With PBEsol+DMFT at 600 K, we obtain for CrYBr in P-3m1, #164 (double counting: following, kelvin: 600) a DMFT magnetic-ion character of the band-edge states (lesser of the two edge values, 0 if there is no gap or a broad band defines it) of 0.0 %.

Calculations on AlB2O4F in Cm, #8 with DFT-r2SCAN yield a D_calc of 3.20 g/cm^3, a formation energy with respect to competing phases of 108 meV/atom and a cohesive energy Ec of 6.37 eV atom⁻¹.